Computed values

Mg2Ni3O8 (C2/m) was studied in r2SCAN+U, harmonic, at constant volume, where its harmonic heat capacity at 298 K by r2SCAN+U equals 222 J/(mol K).
Within r2SCAN, orthorhombic strontium lutetium oxide SrLu2O4 (Cmcm) is found to have an isochoric heat capacity (50 K) of 29.4 J/(mol K), an isochoric heat capacity (100 K) of 69.3 J/(mol K), an isochoric heat capacity (200 K) of 121.8 J/(mol K), an isochoric heat capacity (298 K) of 145.6 J/(mol K), an isochoric heat capacity (600 K) of 166.6 J/(mol K) and an isochoric heat capacity (1000 K) of 171.5 J/(mol K).
orthorhombic V3O5F (Pmn2_1) was studied in r2SCAN, where its energy above hull equals 6 meV/atom, its cohesive energy equals 6.00 eV/atom, its states at Fermi level equals 0.29 per eV per atom, its unenhanced Sommerfeld coefficient equals 6.21 mJ/(mol K²) and its density equals 4.58 g/cm³.
tetragonal V-Au compound VAu (P4/mmm) (ε = +3% along [001], all other strain components zero) was studied in PBEsol+DMFT, where its electronic heat capacity coefficient γ equals 12.346 mJ/(mol K²).
Within r2SCAN, B20 MnSi (P2_13) is found to have a heat capacity at constant pressure at 300 K of 44.2 J/(mol K), a specific heat at 300 K of 0.531 J/(g K) and an electrons part of heat capacity of 0.4 J/(mol K). When it is measured, the heat capacity is 45.93 J/(mol K) (298.15 K).
monoclinic lithium lanthanum ruthenium oxide LiLa2RuO6 (P2_1/c) was studied in r2SCAN, where its isochoric heat capacity (50 K) equals 34 J/(mol K), its isochoric heat capacity (100 K) equals 86 J/(mol K), its isochoric heat capacity (200 K) equals 162 J/(mol K), its isochoric heat capacity (298 K) equals 199 J/(mol K), its isochoric heat capacity (600 K) equals 234 J/(mol K) and its isochoric heat capacity (1000 K) equals 244 J/(mol K).
Ta4CuGa (I422) was studied in r2SCAN, where its energy above hull equals 3 meV/atom, its cohesive energy equals 6.58 eV/atom, its states at Fermi level equals 0.55 per eV per atom, its unenhanced Sommerfeld coefficient equals 7.80 mJ/(mol K²), its density equals 14.52 g/cm³ and its formation energy with spin-orbit coupling equals -0.159 eV/atom.
Pd12Au3Al (P4/mmm) was studied in r2SCAN, where its energy above hull equals 10 meV/atom, its cohesive energy equals 4.15 eV/atom, its states at Fermi level equals 1.01 per eV per atom, its unenhanced Sommerfeld coefficient equals 38.2 mJ/(mol K²), its density equals 12.87 g/cm³ and its formation energy with spin-orbit coupling equals -0.210 eV/atom.
NbCoSi (F-43m) was studied in r2SCAN, where its lowest optical phonon at the zone centre (negative if imaginary) equals 289.9 cm⁻¹, its mean linear thermal expansion coefficient at 300 K equals 5.762 10⁻⁶/K, its mean Grüneisen parameter at 300 K equals 1.466, its heat capacity at constant pressure at 300 K equals 65.28 J/(mol K) and its entropy at 298.15 K equals 65.55 J/(mol K).
Within r2SCAN+rVV10, trigonal Ca2Ga2O2Se3 (P-3m1) is found to have a vibrational entropy (50 K) of 24.3 J/(mol K), a vibrational entropy (100 K) of 81.9 J/(mol K), a vibrational entropy (200 K) of 187.2 J/(mol K), a vibrational entropy (298 K) of 263.7 J/(mol K), a vibrational entropy (600 K) of 410.4 J/(mol K) and a vibrational entropy (1000 K) of 522.0 J/(mol K).
cubic V-Co-Rh-Zn compound VCoRhZn (F-43m) was studied in r2SCAN, where its energy above hull equals 26 meV/atom, its cohesive energy equals 4.39 eV/atom, its states at Fermi level equals 0.43 per eV per atom, its unenhanced Sommerfeld coefficient equals 4.04 mJ/(mol K²) and its density equals 9.14 g/cm³.
Within r2SCAN, trigonal Sc-Hf-Zn compound ScHf3Zn8 (P3m1) is found to have an energy above hull of 26 meV/atom, a cohesive energy of 3.20 eV/atom, a states at Fermi level of 0.62 per eV per atom, an unenhanced Sommerfeld coefficient of 17.4 mJ/(mol K²), a density of 9.41 g/cm³ and a formation energy with spin-orbit coupling of -0.291 eV/atom.
Within r2SCAN+rVV10, Tl3NpSn2Se6 (C2/m) is found to have an energy above hull of 21 meV/atom, a cohesive energy of 3.68 eV/atom, a states at Fermi level of 0.50 per eV per atom, an unenhanced Sommerfeld coefficient of 14.3 mJ/(mol K²) and a density of 7.49 g/cm³.
Within r2SCAN, pyrochlore La2Sn2O7 is found to have a vibrational entropy (50 K) of 15 J/(mol K), a vibrational entropy (100 K) of 58 J/(mol K), a vibrational entropy (200 K) of 152 J/(mol K), a vibrational entropy (298 K) of 232 J/(mol K), a vibrational entropy (600 K) of 400 J/(mol K) and a vibrational entropy (1000 K) of 536 J/(mol K).
Within r2SCAN, tetragonal Sr-Mg-Zn-Ga compound Sr2MgZn3Ga4 (P-4m2) is found to have an energy above hull of 39 meV/atom, a cohesive energy of 2.49 eV/atom, a states at Fermi level of 0.40 per eV per atom, an unenhanced Sommerfeld coefficient of 9.5 mJ/(mol K²) and a density of 5.33 g/cm³.
Within r2SCAN, tetragonal Ba-Mg-In-Ga compound BaMgInGa2 (I-4m2) is found to have an energy above hull of 0.0 meV/atom, a cohesive energy of 2.86 eV/atom, a states at Fermi level of 0.33 per eV per atom, an unenhanced Sommerfeld coefficient of 3.90 mJ/(mol K²) and a density of 5.44 g/cm³.
Within r2SCAN, tetragonal Fe-Pd-Pt compound Fe2PdPt9 (P4/mmm) is found to have an energy above hull of 0.0 meV/atom, a cohesive energy of 5.61 eV/atom, a states at Fermi level of 0.73 per eV per atom, an unenhanced Sommerfeld coefficient of 20.8 mJ/(mol K²), a density of 18.42 g/cm³ and a formation energy with spin-orbit coupling of -0.212 eV/atom.
Within r2SCAN, Co2CrGa (Fm-3m) is found to have an energy above hull of 35 meV/atom, a cohesive energy of 4.00 eV/atom, a states at Fermi level of 0.50 per eV per atom, an unenhanced Sommerfeld coefficient of 4.76 mJ/(mol K²) and a density of 8.71 g/cm³.
Within r2SCAN, harmonic, MnFe8 (R-3) is found to have a ratio of the lowest phonon gap's upper edge to its lower (1 if there is no gap) by r2SCAN of 1, a zero-point energy by r2SCAN of 37.3 meV per atom, a vibrational entropy at 298 K by r2SCAN of 252.9 J/(mol K) and a harmonic heat capacity per volume at 298 K by r2SCAN of 3.15 MJ/(m³·K).
Within PBEsol+DMFT, tetragonal zinc cobalt boride ZnCoB (P4/nmm) is found to have an electronic heat capacity coefficient γ of 1.674 mJ/(mol K²).
orthorhombic La-Rh-Ir compound La5RhIr2 (Cmcm) was studied in r2SCAN, where its energy above hull equals 69 meV/atom, its cohesive energy equals 5.57 eV/atom, its states at Fermi level equals 0.63 per eV per atom, its unenhanced Sommerfeld coefficient equals 11.92 mJ/(mol K²), its density equals 7.29 g/cm³ and its formation energy with spin-orbit coupling equals -0.623 eV/atom.
orthorhombic yttrium rhodium telluride Y7Rh2Te2 (Imm2) was studied in r2SCAN, where its energy above hull equals 0.0 meV/atom, its cohesive energy equals 4.99 eV/atom, its states at Fermi level equals 0.66 per eV per atom, its unenhanced Sommerfeld coefficient equals 17.1 mJ/(mol K²), its density equals 6.04 g/cm³ and its formation energy with spin-orbit coupling equals -0.957 eV/atom.
L12 Ni3Ge (Pm-3m) was studied in r2SCAN, quasi-harmonic to first order, at constant pressure, with the electrons' part, if any, where its heat capacity at constant pressure at 300 K by r2SCAN equals 96.0 J/(mol K).
Within r2SCAN+rVV10, tetragonal barium lanthanum antimonide BaLa2Sb2 (P4/mbm) is found to have an energy above hull of 110 meV/atom, a cohesive energy of 4.44 eV/atom, a states at Fermi level of 0.76 per eV per atom, an unenhanced Sommerfeld coefficient of 8.95 mJ/(mol K²), a density of 6.27 g/cm³ and a formation energy with spin-orbit coupling of -1.185 eV/atom.